BPSe4 (I-4, #82) was studied in HSE06 hybrid DFT, where its calculated band gap equals 2.00 eV.

Within revTPSS, B2 RuGa (Pm-3m) is found to have a calculated band gap of 0.00 eV.